| Formula | Symmetry | Case | Functional | Remark | Result |
|---|---|---|---|---|---|
| CaB$_2$GeO$_6$ | R$\bar{3}$, #148 | substitutional Cr on the Ge site, on 1 of 4 sublattice sites | PBEsol | - | net spin magnetic moment per cell 2 μ_B; maximum spin magnetic moment on a single atom 1.742 μ_B |
| Bi2Ge3O9 | P63/m | Ti substituting for Bi, 1 in 4 | r2SCAN+D3(BJ) | - | net spin magnetic moment per cell 1 μ_B; maximum spin magnetic moment on a single atom 0.682 μ_B |
| LuScB$_2$O$_6$ | R$\bar{3}$, #148 | neutral vacant Sc site, 40 atoms per supercell | mBEEF | - | net spin magnetic moment per cell 3 μ_B; maximum spin magnetic moment on a single atom 0.328 μ_B |
| MnGa2O4 | I-4 | neutral Ga vacancy (site 1 of 2), 35-atom cell | PBEsol | - | net spin magnetic moment per cell 22 μ_B; maximum spin magnetic moment on a single atom 4.068 μ_B |
| Cr$_4$InGeC$_2$ | P$\bar{6}$m2, #187 | substitutional Al on the Ge site, on 1 of 4 sublattice sites | r²SCAN | doubtful: the cells may be in different spin or electronic states, so their differences needn't come from the stated change | net spin magnetic moment per cell 21.29 μ_B |
| rhombohedral LaAlO3 | R-3c | Ni substituting for Al, 25% Ni | r²SCAN | - | net spin magnetic moment per cell 1 μ_B; maximum spin magnetic moment on a single atom 0.986 μ_B |
| ordered Zr$_{0.5}$Ti$_{1.5}$VC$_3$ | C2/m, #12 | substitutional Fe on the vanadium site, on 1 of 6 sublattice sites | HSE06 | doubtful | net spin magnetic moment per cell 4.108 μ_B |
| Na$_2$SrSnI$_6$ | R3, #146 | neutral vacant Sr site, 40 atoms per supercell | PBEsol | - | net spin magnetic moment per cell 1.99 μ_B; maximum spin magnetic moment on a single atom 0.143 μ_B |
| BaH2Cu3V2O10 | C2/m | P substituting for O (site 1 of 4), 1 in 20 | r²SCAN | not the ground state; doubtful: two programs disagree under PBEsol | net spin magnetic moment per cell 2.999 μ_B; maximum spin magnetic moment on a single atom 0.696 μ_B |
| Y$_6$PdNi | Pmc2$_1$, #26 | substitutional Ti on the Y site (site 2 of 4), on 1 of 24 sublattice sites | vdW-DF | doubtful: the moment doesn't fit the electron count, so bands are partly filled on this k-mesh | net spin magnetic moment per cell 0.679 μ_B; maximum spin magnetic moment on a single atom 1.101 μ_B |
| Na2LaO6I | R-3 | Ba substituting for La, 1 in 7 | HSE06 | - | net spin magnetic moment per cell 1 μ_B; maximum spin magnetic moment on a single atom 0.048 μ_B |
| Rb3KCu2P2 | Pm | Ba substituting for K, 1 in 6 | r²SCAN | doubtful | net spin magnetic moment per cell 0.000 μ_B; maximum spin magnetic moment on a single atom 0.000 μ_B |
| AgCu$_2$BiF$_8$ | I$\bar{4}$, #82 | neutral vacant Cu site (site 1 of 2), 24 atoms per supercell | LDA | doubtful | net spin magnetic moment per cell 0.161 μ_B; maximum spin magnetic moment on a single atom 0.545 μ_B |
| Ba$_2$RuO$_2$Se$_2$ | C2/m, #12 | substitutional As on the Se site, doped with 25% arsenic | PBEsol | - | net spin magnetic moment per cell 3 μ_B; maximum spin magnetic moment on a single atom 1.038 μ_B |
| PtV$_2$Te$_6$ | - | neutral vacant Te site (next to 1 Pt and 2 V) in a sheet, 27 atoms per supercell | PBEsol | doubtful | net spin magnetic moment per cell 2.632 μ_B |
| NaLi$_2$H$_3$N$_2$ | Pm, #6 | substitutional C on the N site (4-fold site), on 1 of 8 sublattice sites | r2SCAN+D3(BJ) | - | net spin magnetic moment per cell 1 μ_B; maximum spin magnetic moment on a single atom 0.188 μ_B |